Task: estimate the r²SCAN result for Ti2NbFe3 in P4/mmm.
Answer: Ti 3d PDOS at EF (states/eV/Ti atom) 0.43, Nb 4d PDOS at EF (states/eV/Nb atom) 0.85 and Fe 3d PDOS at EF (states/eV/Fe atom) 0.75

Task: estimate the r²SCAN result for Au4In3Y2 in No. 164.
Answer: Y 4d PDOS at EF (states/eV/Y atom) 0.61, Au 5d PDOS at EF (states/eV/Au atom) 0.079, In 5s PDOS at EF (states/eV/In atom) 0.075 and In 5p PDOS at EF (states/eV/In atom) 0.36